crystal	space group	functional	result
BaCd2Pb2	I4/mmm	r²SCAN+rVV10	unit cell volume 309.3 Å³; number of atoms in the cell 10
Au₂VSb	P2₁/m, #11	r²SCAN+rVV10	unit cell volume (24 atoms) 454.3 Å³